When Be4Zn3CdS2Te6 (#42) is calculated with PBEsol, the conventional cell volume is 1494 Å³ and the number of formula units Z is 4.

When MgCdPt4Ga2 (Cmmm) is calculated with r2SCAN, the conventional cell volume is 246.9 Å³ and the number of atoms in the cell is 16.